DFT-PBEsol gives Sn3NbS6Se2 in Cm a mean distance from the Nb site to its 6 nearest neighbours of 2.499 Å.